Simulation summary

- PbLa2S4 (space group I-42d, No. 122): r2SCAN+rVV10 volume 24 Å³ per atom
- CaAgSeCl (space group R-3m), +3% biaxial strain in the (0001) plane: LDA volume 22 Å³ per atom
- Li2Ag11Te2 (space group P-3, No. 147): r2SCAN volume 20 Å³ per atom
- SnGe3STeSe2 (space group Aem2, No. 39): PBEsol volume 24 Å³ per atom
- CuN3 (space group I4_1/a, No. 88): r2SCAN volume 13 Å³ per atom
- Pr6CoBr10 (space group P-1): r2SCAN+rVV10 volume 34 Å³ per atom
- TiV5C6 (space group C2/m, No. 12): r2SCAN volume 9 Å³ per atom
- CSi3 (space group P-6m2): GFN1-xTB (tight binding) volume 16 Å³ per atom